{"formula": "marcasite-type OsTe2", "case": "point defect F(Te)", "xc": "r2SCAN with HSE06 band edges", "remark": "further charges may be stable", "300 K emission peak width (FWHM) for capture of a VBM hole by the -1 charge state [eV]": 0.27}
{"formula": "CaCrO4", "sg": "I41/amd", "case": "La on Ca's site", "xc": "r2SCAN with HSE06 band edges", "remark": "further charges may be stable; Its formation energy is below zero at every Fermi level, so either the crystal takes up this defect in bulk, or a competing phase that would limit it isn't listed", "300 K emission peak width (FWHM) for capture of a VBM hole by the 0 charge state [eV]": 0.62}
{"formula": "γ-Ca3(PO4)2", "case": "point defect Mg(Ca), 3a site at (0, 0, 0)", "xc": "r2SCAN with HSE06 band edges", "300 K emission peak width (FWHM) for capture of a VBM hole by the -4 charge state [eV]": 0.77}
{"formula": "NaPrO2", "sg": "I4_1/amd", "case": "point defect Mg(Pr)", "xc": "r2SCAN with HSE06 band edges", "remark": "further charges may be stable", "emission linewidth at 300 K for electron capture by the 0 charge state [eV]": 0.58}
{"formula": "Ag2CdZn3Ga2S8", "sg": "P1", "case": "point defect V(Cd)", "xc": "r2SCAN with HSE06 band edges", "remark": "further charges may be stable", "emission linewidth at 300 K for electron capture by the -1 charge state [eV]": 0.29}
{"formula": "Ruddlesden-Popper SrLa2Al2O7", "sg": "I4/mmm", "case": "point defect V(La)", "xc": "r2SCAN with HSE06 band edges", "remark": "further charges may be stable", "emission linewidth at 300 K for electron capture by the -2 charge state [eV]": 0.65}
{"formula": "BaRh2Ge4S6", "sg": "Pbca", "case": "point defect V(S), Wyckoff site 8c, atomic coordinates 0.0, 0.55, 0.0", "xc": "r2SCAN with HSE06 band edges", "300 K emission peak width (FWHM) for capture of a VBM hole by the -2 charge state [eV]": 0.30}
{"formula": "rutile SnO2", "sg": "P42/mnm", "case": "Li on Sn's site", "xc": "HSE06", "remark": "further charges may be stable", "300 K emission peak width (FWHM) for capture of a VBM hole by the -2 charge state [eV]": 0.54}